First-principles data

[DFT-PBEsol] Nb6GaPt (Pm-3): cell volume V = 134.4 Å³, number of formula units Z = 1, volume per atom = 16.80 Å³
[PET-OMat-S+D3(BJ) (machine-learned potential)] In2SeS (P63mc): cell volume V = 223.2 Å³, number of atoms in the cell = 8, volume per atom = 27.90 Å³
[DFT (r2SCAN)] NaMgNbO4 (Imma): cell volume V (28 atoms) = 347.2 Å³, volume per atom = 12.40 Å³
[DFT-PBEsol] YF3 (yttrium fluoride) (P-3c1): cell volume V = 271.9 Å³, number of atoms in the cell = 24
[HSEsol] MgAgHg2Te4 (Ama2): cell volume V (32 atoms) = 1045 Å³, volume per atom = 32.67 Å³
[DFT (r2SCAN)] Y2ScAl (P4mm): cell volume V (4 atoms) = 105.5 Å³, volume per atom = 26.37 Å³
[DFT (r2SCAN)] RhNiPt2Al4 (Imm2): cell volume V = 431.5 Å³, number of formula units Z = 4
[r2SCAN+rVV10] Zn2Hg2Se3Te (P3m1): cell volume V = 216.3 Å³, number of atoms in the cell = 8
[DFT-PBEsol] PdSe (P42/mmc): cell volume V (4 atoms) = 85.50 Å³
[BLYP] hcp scandium (P6_3/mmc): cell volume V (2 atoms) = 49.96 Å³, volume per atom = 24.98 Å³
[DFT (r2SCAN)] CaZrO (I4_1md): cell volume V = 214.0 Å³, number of formula units Z = 4
[DFT-PBEsol] PtZn7Cd (Fmm2): cell volume V = 523.3 Å³, number of formula units Z = 4